Computed values

1. tripotassium sodium diselenate (C2/c): r2SCAN frequency of the strongest IR mode 912 cm-1, intensity of the strongest infrared line 679 km/mol, ΣI_IR 4183 km/mol, highest longitudinal-optic (LO) polar mode frequency 952 cm-1
2. Ga$_{2}$GeO$_{4}$ (Ama2): r2SCAN frequency of the strongest IR mode 490 cm-1, intensity of the strongest infrared line 1083 km/mol, ΣI_IR 4481 km/mol, highest longitudinal-optic (LO) polar mode frequency 916 cm-1
3. AgCrSnS$_{3}$ (Cmcm): r2SCAN and PBEsol+U frequency of the strongest IR mode 271 cm-1, intensity of the strongest infrared line 568 km/mol, ΣI_IR 2037 km/mol, highest longitudinal-optic (LO) polar mode frequency 357 cm-1
4. CoSeO₄·5H₂O (P1̄): r2SCAN+U+rVV10 and HSE06 frequency of the strongest IR mode 3416 cm-1, intensity of the strongest infrared line 3199 km/mol, ΣI_IR 19251 km/mol, highest longitudinal-optic (LO) polar mode frequency 3668 cm-1
5. calcium pentafluoroaluminate (P2$_{1}$/c): r2SCAN frequency of the strongest IR mode 649 cm-1, intensity of the strongest infrared line 454 km/mol, ΣI_IR 2281 km/mol, highest longitudinal-optic (LO) polar mode frequency 766 cm-1
6. CaGa$_{2}$Te$_{4}$ (I422): r2SCAN+rVV10 and r2SCAN frequency of the strongest IR mode 122 cm-1, intensity of the strongest infrared line 576 km/mol, ΣI_IR 1739 km/mol, highest longitudinal-optic (LO) polar mode frequency 224 cm-1
7. Ca$_{4}$N$_{2}$Se (Cmcm): r2SCAN frequency of the strongest IR mode 251 cm-1, intensity of the strongest infrared line 1684 km/mol, ΣI_IR 5937 km/mol, highest longitudinal-optic (LO) polar mode frequency 530 cm-1
8. NiNF (P-3m1): r2SCAN+rVV10 and HSE06 frequency of the strongest IR mode 284 cm-1, intensity of the strongest infrared line 216 km/mol, ΣI_IR 445 km/mol, highest longitudinal-optic (LO) polar mode frequency 511 cm-1